Simulation summary

Task: estimate the DFT (r2SCAN) result for a (011)-oriented orthorhombic Li<sub>3</sub>AuZnGaAs<sub>3</sub> surface (space group C222<sub>1</sub>).
Answer: specific surface energy 0.49 J/m^2

Q: What does r2SCAN+SOC give for a (101)-oriented tetragonal K<sub>2</sub>OsO<sub>2</sub>Cl<sub>4</sub> surface (space group I4/mmm) (21.7 Å film) (remark: doubtful: it includes the strain energy of another functional's geometry)?
A: The specific surface energy is 0.08 J/m^2.

Q: What does DFT (PBEsol) give for the (102) surface of ScSnO (space group P4/nmm)?
A: The specific surface energy is 0.75 J/m^2.

Task: estimate the DFT (PBEsol) result for a (11-20)-oriented rhombohedral Mg<sub>4</sub>Ag<sub>3</sub>Sn surface (space group R-3m) (9.5 Å film).
Answer: specific surface energy 0.76 J/m^2

Q: What does r2SCAN+U give for a (110)-oriented monoclinic NiWO<sub>4</sub> surface (terminated by O over O)?
A: The specific surface energy is 1.00 J/m^2.

Task: estimate the DFT (r2SCAN) result for a (22-1)-oriented monoclinic CdZn<sub>2</sub>Te<sub>3</sub> surface (space group Cc).
Answer: specific surface energy 0.40 J/m^2

Q: What does DFT (r2SCAN) give for a (10-10)-oriented rhombohedral TaW<sub>2</sub>Mo<sub>2</sub> surface (space group R-3m)?
A: The specific surface energy is 3.45 J/m^2.

Q: What does DFT (r2SCAN) give for a (001)-oriented triclinic Hf<sub>15</sub>WO<sub>32</sub> surface (space group P1)?
A: The specific surface energy is 1.59 J/m^2.

Q: What does r2SCAN+U give for a (110)-oriented trirutile Cr<sub>2</sub>WO<sub>6</sub> surface (terminated by O (out of 3 O) over 2 O (out of 3 O) and Cr<sub>4</sub>W<sub>2</sub>O<sub>6</sub>)?
A: The specific surface energy is 1.29 J/m^2.

Task: estimate the DFT (r2SCAN) result for the (11-20) surface of Ag2GaAlO4 (space group P-3m1) (ending in Ag2GaAlO4 over Ag2GaAlO4).
Answer: specific surface energy 1.21 J/m^2

Q: What does DFT (r2SCAN) give for a (110)-oriented cubic Ti<sub>4</sub>Cu<sub>2</sub>O surface (space group Fd-3m)?
A: The specific surface energy is 2.18 J/m^2.

Q: What does r2SCAN+U give for a (110)-oriented monoclinic CoNbO<sub>4</sub> surface (space group C2/m) (no spin)?
A: The specific surface energy is 1.12 J/m^2.

Task: estimate the DFT (r2SCAN) result for a (0001)-oriented trigonal Nd<sub>3</sub>ON<sub>2</sub> surface (space group P-3m1).
Answer: specific surface energy 1.02 J/m^2

Q: What does DFT (r2SCAN) give for a (101)-oriented tetragonal BaO<sub>3</sub> surface (space group P-42<sub>1</sub>m)?
A: The specific surface energy is 0.56 J/m^2.

Q: What does PET-OMat-S (machine-learned potential) give for a (110)-oriented tetragonal Rb<sub>2</sub>PdH<sub>2</sub> surface (space group I4/mmm) (9.0 Å film)?
A: The specific surface energy is 0.15 J/m^2.

Task: estimate the DFT (r2SCAN) result for the (510) surface of Hf3Ni4Si4 (space group Immm) (no spin).
Answer: specific surface energy 2.22 J/m^2

Task: estimate the DFT (r2SCAN) result for a (100)-oriented orthorhombic LaCu<sub>5</sub>In surface (space group Pnnm).
Answer: specific surface energy 1.40 J/m^2

Task: estimate the DFT (PBEsol) result for a (101)-oriented tetragonal CeRuAsO surface (space group P4/nmm) (10.8 Å film).
Answer: specific surface energy 1.49 J/m^2

Task: estimate the r2SCAN+rVV10 result for a (110)-oriented orthorhombic C<sub>4</sub>N<sub>4</sub>S<sub>3</sub> surface (space group Pbcn).
Answer: specific surface energy 0.14 J/m^2

Q: What does DFT (r2SCAN) give for a (10-10)-oriented hexagonal Hf<sub>3</sub>Se<sub>4</sub> surface (space group P6<sub>3</sub>/m)?
A: The specific surface energy is 0.71 J/m^2.

Q: What does DFT (r2SCAN) give for a (51-2)-oriented monoclinic CuBeGaSe<sub>3</sub> surface (space group Cm)?
A: The specific surface energy is 0.46 J/m^2.

Task: estimate the DFT (r2SCAN) result for a (40-1)-oriented monoclinic CuZnGaS<sub>3</sub> surface (space group P2<sub>1</sub>).
Answer: specific surface energy 0.53 J/m^2

Task: estimate the vdW-DF2 result for a (0001)-oriented rhombohedral Fe<sub>4</sub>CoAl<sub>2</sub> surface (space group R-3m) (11.5 Å film).
Answer: specific surface energy 2.19 J/m^2

Task: estimate the DFT (r2SCAN) result for a (100)-oriented monoclinic MgMo<sub>2</sub>O<sub>7</sub> surface (space group P2<sub>1</sub>/c) (terminated by O over O and Mo).
Answer: specific surface energy 0.49 J/m^2